Calculated properties

Compound & Space group & Theory & Result \\
\hline
Cu$_{2}$SiTe$_{2}$Se & Cmc2$_{1}$, No. 36 & DFT (r2SCAN) & electron effective mass m$_{e}$* along the c direction 0.42 m_0; electron effective mass along the b axis 0.55 m_0; a-axis electron effective mass 0.57 m_0 \\
Rb3LaPm2Te6 & C2/m & r2SCAN+rVV10 & electron effective mass along the b axis 0.46 m_0; a-axis electron effective mass 0.47 m_0; conduction-band effective mass normal to the (001) plane 0.71 m_0 \\
K$_{3}$PrTb$_{2}$Te$_{6}$ & C2/m, No. 12 & r2SCAN+rVV10 & electron effective mass along the b axis 0.41 m_0; a-axis electron effective mass 0.42 m_0; conduction-band effective mass normal to the (001) plane 0.72 m_0 \\
Ca2MgSnCl8 & P2/m & r2SCAN+rVV10 & electron effective mass along the b axis 0.50 m_0; conduction-band effective mass at 4° from the normal to the (001) plane 1.4 m_0; effective electron mass at 4° to the a direction 18 m_0 \\
SeF & P1 & r2SCAN+rVV10 & m$_{e}$* at 3° from [11$\bar{1}$] 0.84 m_0; m$_{e}$* at 20° from [1$\bar{1}$1] 1.5 m_0; m$_{e}$* at 11° from [011] 2.5 m_0 \\
K$_{2}$TcBr$_{2}$Cl$_{4}$ & C2/m, No. 12 & r2SCAN+rVV10 & electron effective mass along the b axis 1.9 m_0; electron effective mass m$_{e}$* along the c direction 2.4 m_0 \\
Ca4H5Si3B5O20 & P1 & DFT (r2SCAN) & m$_{e}$* at 6° from [10$\bar{1}$] 0.53 m_0; effective electron mass at 27° to the a direction 0.56 m_0; electron effective mass at 18° from the normal to the ac plane 0.57 m_0 \\
Sr3CaTe4 & Cmmm & r2SCAN+rVV10 & electron effective mass along the b axis 0.36 m_0; a-axis electron effective mass 0.38 m_0; electron effective mass m$_{e}$* along the c direction 0.38 m_0 \\
Cd$_{2}$PCl$_{2}$ & P2$_{1}$/c, No. 14 & DFT (r2SCAN) & m$_{e}$* at 4° from [10$\bar{1}$] 0.38 m_0; m$_{e}$* at 3° from [101] 0.81 m_0; electron effective mass along the b axis 0.89 m_0 \\
C$_{30}$H$_{20}$Cd$_{3}$N$_{14}$S$_{12}$ & P$\bar{1}$, No. 2 & r2SCAN+rVV10 & m$_{e}$* at 13° from [11$\bar{1}$] 22 m_0 \\
KSnP & P6$_{3}$mc, No. 186 & r2SCAN+rVV10 & electron effective mass in the ab plane 0.30 m_0; electron effective mass m$_{e}$* along the c direction 0.69 m_0 \\
InIr$_{2}$O$_{6}$ & P2$_{1}$/m, No. 11 & DFT (r2SCAN) & conduction-band effective mass at 5° from the normal to the (001) plane 1.7 m_0; electron effective mass along the b axis 4.1 m_0; effective electron mass at 5° to the a direction 16 m_0 \\
VTeI & P2$_{1}$/m, No. 11 & r2SCAN+rVV10 & electron effective mass in a direction tilted 15 degrees from the c axis 3.4 m_0; electron effective mass along the b axis 4.3 m_0; electron effective mass at 15° from the normal to the bc plane 5.1 m_0 \\
C$_{12}$H$_{16}$CdN$_{2}$O$_{10}$ & P$\bar{1}$, No. 2 & r2SCAN+rVV10 & m$_{e}$* at 16° from b 3.8 m_0; m$_{e}$* at 21° from [1$\bar{1}$1] 8.1 m_0; m$_{e}$* at 18° from [10$\bar{1}$] 20 m_0 \\
Li$_{2}$Tl$_{2}$PuSe$_{4}$ & C2/m, No. 12 & r2SCAN+rVV10 & electron effective mass at 18° from the normal to the bc plane 4.2 m_0; electron effective mass along the b axis 5.5 m_0; electron effective mass in a direction tilted 18 degrees from the c axis 15 m_0 \\
C$_{12}$H$_{10}$O$_{2}$PbS$_{2}$ & P2$_{1}$/c, No. 14 & r2SCAN+rVV10 & electron effective mass along the b axis 0.42 m_0; electron effective mass m$_{e}$* along the c direction 0.55 m_0 \\
Tl2NiCrF6 & I4/mmm & r2SCAN+U & electron effective mass in the ab plane 0.79 m_0; electron effective mass m$_{e}$* along the c direction 0.49 m_0 \\
CaZnNp$_{2}$O$_{8}$ & Cmmm, No. 65 & DFT (r2SCAN) & electron effective mass m$_{e}$* along the c direction 1.7 m_0; electron effective mass along the b axis 14 m_0; a-axis electron effective mass 16 m_0 \\
Sr$_{3}$WO$_{6}$ & R$\bar{3}$, No. 148 & DFT (r2SCAN) & electron effective mass in the ab plane 1.6 m_0; electron effective mass m$_{e}$* along the c direction 1.8 m_0 \\
MgAl$_{2}$Si$_{6}$O$_{16}$ & P1, No. 1 & DFT (r2SCAN) & effective electron mass at 5° to the a direction 0.54 m_0; m$_{e}$* perpendicular to that axis 0.65 m_0 \\
C16H17BrN2O4 & P-1 & r2SCAN+rVV10 & m$_{e}$* at 7° from [1$\bar{1}$$\bar{1}$] 5.0 m_0; m$_{e}$* at 11° from [1$\bar{1}$1] 14 m_0 \\
Ba$_{4}$Bi$_{2}$O & I4mm, No. 107 & r2SCAN+rVV10 & electron effective mass in the ab plane 0.18 m_0; electron effective mass m$_{e}$* along the c direction 0.89 m_0 \\
CaGeO3 & R-3 & DFT (r2SCAN) & electron effective mass in the ab plane 0.40 m_0; electron effective mass m$_{e}$* along the c direction 0.55 m_0 \\
HgVTeO$_{6}$ & C2/c, No. 15 & DFT (r2SCAN) & a-axis electron effective mass 1.1 m_0; electron effective mass along the b axis 19 m_0; conduction-band effective mass normal to the (001) plane 44 m_0 \\
CaFe$_{2}$Sb$_{2}$(PO$_{4}$)$_{6}$ & R$\bar{3}$, No. 148 & r2SCAN+U & electron effective mass in the ab plane 41 m_0; electron effective mass m$_{e}$* along the c direction 32 m_0 \\
NaZnScCl6 & P-31c & r2SCAN+rVV10 & electron effective mass in the ab plane 4.2 m_0; electron effective mass m$_{e}$* along the c direction 21 m_0 \\
C$_{24}$H$_{22}$N$_{4}$O$_{8}$S$_{2}$ & P$\bar{1}$, No. 2 & r2SCAN+rVV10 & m$_{e}$* at 20° from [101] 15 m_0; m$_{e}$* at 10° from [10$\bar{1}$] 41 m_0 \\
KTl$_{2}$In$_{3}$Cl$_{6}$ & C2/m, No. 12 & r2SCAN+rVV10 & electron effective mass along the b axis 0.38 m_0; electron effective mass in a direction tilted 4 degrees from the c axis 0.42 m_0; electron effective mass at 4° from the normal to the bc plane 0.46 m_0 \\
α-NiS & - & DFT (r2SCAN) & electron effective mass in the ab plane 0.73 m_0; electron effective mass m$_{e}$* along the c direction 0.87 m_0 \\
BeVF$_{4}$ & Cmcm, No. 63 & r2SCAN+U & electron effective mass m$_{e}$* along the c direction 2.2 m_0; a-axis electron effective mass 2.3 m_0; electron effective mass along the b axis 5.1 m_0 \\
KInP$_{2}$S$_{7}$ & C2, No. 5 & r2SCAN+rVV10 & m$_{e}$* at 8° from [101] 1.4 m_0; electron effective mass along the b axis 1.6 m_0; electron effective mass in a direction tilted 22 degrees from the c axis 6.8 m_0 \\
C$_{6}$H$_{14}$CuN$_{4}$O$_{12}$ & P$\bar{1}$, No. 2 & r2SCAN+rVV10 & electron effective mass at 7° from the normal to the ac plane 34 m_0 \\